Calculated properties

With r2SCAN meta-GGA, we obtain for InZr₂C (R3m, #160) a unit cell volume (hexagonal axes, Z = 3) of 220.9 Å³.